According to DFT-r2SCAN, Ag1 Ge1 La1 Sr1 (No. 216) (remark: metallic, and in good metals electrons carry most of the heat) has a Wiedemann–Franz electronic thermal conductivity at 300 K of 26 W/m·K, a Pugh ratio (K/G) of 1.93, a longitudinal sound velocity of 3.74 km/s, a transverse sound velocity of 2.07 km/s, a vm of 2.31 km/s, a Debye characteristic temperature of 227 K and a minimum lattice thermal conductivity of 0.48 W/m·K.
At the PET-MAD-S 1.6 (machine-learned potential) level, Ag1 Al4 Au4 Sr2 Zn1 (No. 12) (under an applied pressure of 0.5 GPa) shows an atomic volume of 20.7 Å3/atom.
According to DFT-r2SCAN, C1 Ni1 Pt1 Sc2 (No. 123) has a scandium electric field gradient (Vzz) of -7.20 ×10²¹ V/m², an EFG asymmetry parameter η at the Sc site of 0.02, a magnitude of e²qQ/h at the Sc site of 38.3 MHz, a highest zero-field quadrupole resonance frequency of the Sc nuclei of 8.21 MHz, a nickel electric field gradient (Vzz) of -5.98 ×10²¹ V/m² and an EFG asymmetry parameter η at the Ni site of 0.00.
At the r2SCAN+rVV10 level, Ba1 Se2 Zn1 (No. 26) shows an avg. Bader charge (Ba) of 1.45 e, an avg. Bader charge (Zn) of 0.77 e and an avg. Bader charge (Se) of -1.11 e.
According to DFT-r2SCAN, Ga3 Hf2 Pd2 (No. 12) has a N(EF) of 0.33 per eV per atom.
According to r2SCAN+rVV10 with HSE06 band edges, monolayer GaSe on Ag(111) (remark: this method failed a lab check: a barrier's change between two contacts, against spectra) has an n-type barrier height of 0.596 eV and a p-type barrier height of 2.392 eV.
According to DFT-r2SCAN, Ir1 P2 Zr6 (No. 189) has a bulk modulus K of 140 GPa.
At the r2SCAN+rVV10 level, Mn1 Rb1 Se2 (No. 119) shows a reflectance trough wavelength of 630 nm and a reflectance at the dip of 5 %.